At the r2SCAN with HSE06 band edges level, a silver-on-antimony antisite (AgSb) in AgGeSbO5 (space group C2/c) (remark: further charges may be stable) shows a Franck-Condon shift d_FC for capture of a hole by a center of charge -1 of 0.41 eV.